First-principles data

We ran DFT-r2SCAN on Nb3Ta4 in P6/mmm and found that its unit cell volume (Z = 1) is 129.1 Å³.
When Ga2In5N7 in R3m is calculated with GFN1-xTB (tight binding), the unit cell volume (hexagonal axes, 42 atoms) is 669.0 Å³ and the volume per atom is 15.93 Å³.
We ran rev-vdW-DF2 on BiSbTe4Tl2 in R-3m and found that its unit cell volume (hexagonal axes) is 829.4 Å³, its number of formula units Z is 3 and its volume per atom is 34.56 Å³.
When C18H8B2N4O4 in P-1 is calculated with rVV10, the unit cell volume is 398.5 Å³ and the number of atoms in the cell is 36.
We ran DFT-r2SCAN on Sb3Sr3V in P-1 and found that its unit cell volume is 1386 Å³ and its number of atoms in the cell is 42.
We ran SevenNet-0 (machine-learned potential) on VAl2 in I4/mmm (remark: not the ground state; doubtful: it relaxed to a cell whose proportions differ from the given one's by over 8%) and found that its unit cell volume (Z = 2) is 88.26 Å³.
When AgEuMg2Si in I4mm is calculated with SevenNet-0 (machine-learned potential), the unit cell volume (Z = 2) is 230.3 Å³.
When Ag2S in Pn-3m is calculated with DFT-HSE06, the unit cell volume (6 atoms) is 161.4 Å³.
When Ni3Pd5 in Cmmm is calculated with DFT-r2SCAN, the unit cell volume is 215.7 Å³ and the number of formula units Z is 2.
We ran DFT-r2SCAN on HfNiSi in Pnma and found that its unit cell volume (12 atoms) is 173.0 Å³.
We ran DFT-PBEsol on Sn2Ta in Fddd and found that its unit cell volume is 1049 Å³, its number of formula units Z is 16 and its volume per atom is 21.85 Å³.
We ran r2SCAN+rVV10 on AgBr6K2P in Fm-3m and found that its unit cell volume (Z = 4) is 1188 Å³.